DFT results

Al8O5(BO4)(BO3)3 (C2/m) by r2SCAN meta-GGA -> E<sub>g</sub> (r2SCAN, no SOC) 5.00 eV
YGaTeO6 (P-31c) by r2SCAN meta-GGA -> E<sub>g</sub> (r2SCAN, no SOC) 4.17 eV
SnU<sub>3</sub>Rb<sub>4</sub>O<sub>12</sub> (Im-3m, No. 229) by r2SCAN meta-GGA -> E<sub>g</sub> (r2SCAN, no SOC) 1.18 eV
La2AgInS5 (Cmc21) by r2SCAN meta-GGA -> E<sub>g</sub> (r2SCAN, no SOC) 1.71 eV